* hcp Hf (P63/mmc): DFT (LDA) unit cell volume 41.43 Å³, number of atoms in the cell 2, volume per atom 20.72 Å³
* germanium disulfide (I$\bar{4}$2d): optB88-vdW (remark: doubtful: it relaxed to a cell whose proportions differ from the given one's by over 8%) volume of the conventional unit cell (Z = 4) 285.1 Å³